Computed values

[Stillinger-Weber (force field)] orthorhombic Cd₂HgTe₃ [Imm2]: conventional cell volume (Z = 2) = 406.4 Å³